Task: estimate the PBE result for Ga2BAs3 (P3m1).
Answer: unit cell volume (Z = 1) 122.2 Å³